First-principles data

Pd2LaSrP2 [P-3m1, #164]; r2SCAN; cell volume V (Z = 1): 129.5 Å³